DFT results

According to PBEsol+DMFT, MoSc2B6 in P6/mmm has an electronic heat capacity coefficient γ of 3.528 mJ/(mol K²). At the PBEsol+DMFT level, IrTi2Zr in Ama2 shows an electronic heat capacity coefficient γ of 18.740 mJ/(mol K²). At the DFT-r2SCAN level, Au6Ag2Pd3 in C2/m shows an energy above hull of 0.0 meV/atom, a cohesive energy of 3.63 eV/atom, a states at Fermi level of 0.24 per eV per atom, an unenhanced Sommerfeld coefficient of 6.3 mJ/(mol K²), a density of 15.54 g/cm³ and a formation energy with spin-orbit coupling of -0.123 eV/atom. At the DFT-r2SCAN level, Mo3Nb in P4/mmm shows a lowest optical phonon at the zone centre (negative if imaginary) of 144.8 cm⁻¹, a mean linear thermal expansion coefficient at 300 K of 4.987 10⁻⁶/K, a thermal expansion coefficient across the c axis at 300 K of 4.636 10⁻⁶/K, a thermal expansion coefficient along the c axis at 300 K of 5.689 10⁻⁶/K, a mean Grüneisen parameter at 300 K of 1.548 and a heat capacity at constant pressure at 300 K of 94.32 J/(mol K). At the PBEsol+DMFT level, WTi in Imma shows an electronic heat capacity coefficient γ of 5.430 mJ/(mol K²). At the DFT-r2SCAN level, Zr3MgC2 in P6_3/mmc shows an energy above hull of 21 meV/atom, a cohesive energy of 6.38 eV/atom, a states at Fermi level of 0.46 per eV per atom, an unenhanced Sommerfeld coefficient of 6.48 mJ/(mol K²) and a density of 5.18 g/cm³. At the DFT-r2SCAN level, TaSr3LiO6 in R-3c shows a vibrational entropy (50 K) of 23 J/(mol K), a vibrational entropy (100 K) of 81 J/(mol K), a vibrational entropy (200 K) of 190 J/(mol K), a vibrational entropy (298 K) of 275 J/(mol K), a vibrational entropy (600 K) of 448 J/(mol K) and a vibrational entropy (1000 K) of 584 J/(mol K). At the r²SCAN+rVV10 level, aluminum silicon boron oxynitride glass (Al0.8Si0.12B0.08O1.003N0.371) (remark: a learned potential made the glass) shows a vibrational entropy at 300 K of 1.49 k_B per atom and a zero-point energy of 97.4 meV/atom. According to DFT-r2SCAN, Be2PN3 in Cmc2_1 has an isochoric heat capacity (50 K) of 0.6 J/(mol K), an isochoric heat capacity (100 K) of 8.4 J/(mol K), an isochoric heat capacity (200 K) of 40.8 J/(mol K), an isochoric heat capacity (298 K) of 72.6 J/(mol K), an isochoric heat capacity (600 K) of 120.6 J/(mol K) and an isochoric heat capacity (1000 K) of 138.0 J/(mol K). At the r²SCAN, harmonic level, Ta3Ru2 in R-3m shows a ratio of the lowest phonon gap's upper edge to its lower (1 if there is no gap) by r2SCAN of 1, a zero-point energy by r2SCAN of 27.1 meV per atom and a vibrational entropy at 298 K by r2SCAN of 177.5 J/(mol K). At the PBEsol+DMFT level, NiTe5 in P2/m shows an electronic heat capacity coefficient γ of 7.044 mJ/(mol K²). At the DFT-r2SCAN level, ThP7 in P212121 shows a cohesive energy of 4.16 eV/atom, a states at Fermi level of 0.11 per eV per atom, an unenhanced Sommerfeld coefficient of 2.16 mJ/(mol K²), a density of 4.90 g/cm³ and a formation energy with spin-orbit coupling of -0.459 eV/atom. According to DFT-r2SCAN, Cu2Pt2Y in I4/mmm has an energy above hull of 93 meV/atom, a cohesive energy of 5.29 eV/atom, a states at Fermi level of 0.28 per eV per atom, an unenhanced Sommerfeld coefficient of 3.35 mJ/(mol K²), a density of 11.7 g/cm³ and a formation energy with spin-orbit coupling of -0.608 eV/atom. According to DFT-r2SCAN, Au3Ag in P6_3/mmc has an energy above hull of 10 meV/atom, a cohesive energy of 3.33 eV/atom, a states at Fermi level of 0.27 per eV per atom, an unenhanced Sommerfeld coefficient of 2.56 mJ/(mol K²), a density of 16.58 g/cm³ and a formation energy with spin-orbit coupling of -0.045 eV/atom. According to DFT-r2SCAN, Ag2Au6Zn3 in C2/m has an energy above hull of 26 meV/atom, a cohesive energy of 2.93 eV/atom, a states at Fermi level of 0.25 per eV per atom, an unenhanced Sommerfeld coefficient of 6.4 mJ/(mol K²), a density of 14.56 g/cm³ and a formation energy with spin-orbit coupling of -0.144 eV/atom. According to r²SCAN+rVV10, rhombohedral YOCl has an isochoric heat capacity (50 K) of 10.5 J/(mol K), an isochoric heat capacity (100 K) of 31.8 J/(mol K), an isochoric heat capacity (200 K) of 54.6 J/(mol K), an isochoric heat capacity (298 K) of 63.9 J/(mol K), an isochoric heat capacity (600 K) of 71.7 J/(mol K) and an isochoric heat capacity (1000 K) of 73.8 J/(mol K). According to DFT-r2SCAN, In3AuLa3 in C2/m has an energy above hull of 45 meV/atom, a cohesive energy of 3.91 eV/atom, a states at Fermi level of 0.61 per eV per atom, an unenhanced Sommerfeld coefficient of 10.15 mJ/(mol K²), a density of 7.59 g/cm³ and a formation energy with spin-orbit coupling of -0.723 eV/atom. According to r²SCAN+U, RbMoO5PCl in P4/nmm has a vibrational entropy (50 K) of 27.9 J/(mol K), a vibrational entropy (100 K) of 75.6 J/(mol K), a vibrational entropy (200 K) of 155.7 J/(mol K), a vibrational entropy (298 K) of 216.0 J/(mol K), a vibrational entropy (600 K) of 343.8 J/(mol K) and a vibrational entropy (1000 K) of 450.9 J/(mol K). According to DFT-r2SCAN, Rh3Mg in Imm2 has an energy above hull of 0.0 meV/atom, a cohesive energy of 4.77 eV/atom, a states at Fermi level of 0.60 per eV per atom, an unenhanced Sommerfeld coefficient of 5.60 mJ/(mol K²) and a density of 9.79 g/cm³. At the DFT-r2SCAN level, MnAuGa in Immm shows an energy above hull of 40 meV/atom, a cohesive energy of 3.41 eV/atom, a states at Fermi level of 0.25 per eV per atom, an unenhanced Sommerfeld coefficient of 1.74 mJ/(mol K²), a density of 10.94 g/cm³ and a formation energy with spin-orbit coupling of -0.263 eV/atom. According to DFT-r2SCAN, TaNb3Ir4 in Pmma has an energy above hull of 35 meV/atom, a cohesive energy of 7.55 eV/atom, a states at Fermi level of 0.85 per eV per atom, an unenhanced Sommerfeld coefficient of 16.00 mJ/(mol K²), a density of 16.07 g/cm³ and a formation energy with spin-orbit coupling of -0.585 eV/atom. According to DFT-r2SCAN, Ag5In2Ga4 in C2/m has an energy above hull of 97 meV/atom, a cohesive energy of 2.71 eV/atom, a states at Fermi level of 0.32 per eV per atom, an unenhanced Sommerfeld coefficient of 8.2 mJ/(mol K²) and a density of 8.25 g/cm³. According to DFT-r2SCAN, Al3Au6La2 in R-3c has an energy above hull of 0.0 meV/atom, a cohesive energy of 4.35 eV/atom, a states at Fermi level of 0.50 per eV per atom, an unenhanced Sommerfeld coefficient of 13.0 mJ/(mol K²), a density of 11.49 g/cm³ and a formation energy with spin-orbit coupling of -0.817 eV/atom. At the DFT-r2SCAN level, ZrO2 in Pnma shows an isochoric heat capacity (50 K) of 4.8 J/(mol K), an isochoric heat capacity (100 K) of 18.0 J/(mol K), an isochoric heat capacity (200 K) of 42.3 J/(mol K), an isochoric heat capacity (298 K) of 55.8 J/(mol K), an isochoric heat capacity (600 K) of 69.0 J/(mol K) and an isochoric heat capacity (1000 K) of 72.6 J/(mol K). In the lab, ZrO2 (phase not stated) shows a heat capacity of 56.4 J/(mol K) (298 K). At the a learned potential, harmonic, on a structure that the potential relaxed and DFT didn't level, AlY5Si6O21 in C2 shows a ratio of the lowest phonon gap's upper edge to its lower (1 if there is no gap) by a learned potential of 1.21, a zero-point energy by a learned potential of 87.8 meV per atom and a vibrational entropy at 298 K by a learned potential of 515 J/(mol K). At the r²SCAN+rVV10 level, ThCe2Rb3S6 in C2/m shows an energy above hull of 19 meV/atom, a cohesive energy of 5.06 eV/atom, a states at Fermi level of 0.62 per eV per atom, an unenhanced Sommerfeld coefficient of 17.4 mJ/(mol K²), a density of 4.55 g/cm³ and a formation energy with spin-orbit coupling of -2.060 eV/atom. According to DFT-r2SCAN, ScPdSr2O6 in P2_1/c has an energy above hull of 7 meV/atom, a cohesive energy of 5.28 eV/atom, a states at Fermi level of 0.44 per eV per atom, an unenhanced Sommerfeld coefficient of 10.4 mJ/(mol K²) and a density of 5.54 g/cm³. According to DFT-r2SCAN, calcium-ferrite-type CaGa2O4 in Pnma has a vibrational entropy (50 K) of 3.5 J/(mol K), a vibrational entropy (100 K) of 21.0 J/(mol K), a vibrational entropy (200 K) of 72.1 J/(mol K), a vibrational entropy (298 K) of 119.7 J/(mol K), a vibrational entropy (600 K) of 225.4 J/(mol K) and a vibrational entropy (1000 K) of 310.8 J/(mol K). According to r²SCAN+U+rVV10, Mn3ICl7 in Cm has an energy above hull of 133 meV/atom, a states at Fermi level of 0.18 per eV per atom, an unenhanced Sommerfeld coefficient of 4.6 mJ/(mol K²), a density of 3.27 g/cm³ and a formation energy with spin-orbit coupling of -1.241 eV/atom. According to r²SCAN+rVV10, C9H14AgN5S3 in P63/m has an isochoric heat capacity (50 K) of 99 J/(mol K), an isochoric heat capacity (100 K) of 173 J/(mol K), an isochoric heat capacity (200 K) of 253 J/(mol K), an isochoric heat capacity (298 K) of 323 J/(mol K), an isochoric heat capacity (600 K) of 496 J/(mol K) and an isochoric heat capacity (1000 K) of 618 J/(mol K). At the DFT-r2SCAN level, FeSc3C4 in Immm shows an energy above hull of 0.0 meV/atom, a cohesive energy of 6.40 eV/atom, a states at Fermi level of 0.25 per eV per atom, an unenhanced Sommerfeld coefficient of 4.72 mJ/(mol K²) and a density of 4.42 g/cm³. Measurements on it find a Sommerfeld coefficient of 16.96 mJ/(mol K²) (from C/T vs T^2 fit between 7 and 14 K, specific heat). According to r²SCAN+U, Sr3Mn2AlO9 in P-3m1 has an energy above hull of 38 meV/atom, a states at Fermi level of 0.29 per eV per atom, an unenhanced Sommerfeld coefficient of 10.2 mJ/(mol K²) and a density of 5.48 g/cm³.